Calculated properties

r²SCAN+U predicts that Na2MgMn2O6 in C2/m has a density of states effective mass for electrons of 2.5 m_0, an effective conduction band density of states (300 K) of 9.7e+19 cm⁻³, an energy separation to the next conduction band of the same spin of 0.30 eV, a separation between the spin-up and spin-down conduction band minima of 0.88 eV, an effective hole mass of 4.4 m_0 and a m_dh* of 2.6 m_0.